Computed values

| formula | space group | functional | remark | result |
|---|---|---|---|---|
| BiRhS | Pca21 | r²SCAN+D4 | - | net moment 0.0 μB per atom |
| ordered Ga₂Ge₀.₅Si₀.₅S₂ | R3m, No. 160 | r²SCAN+rVV10 | or more | hole mass in the heaviest direction 50 mₑ |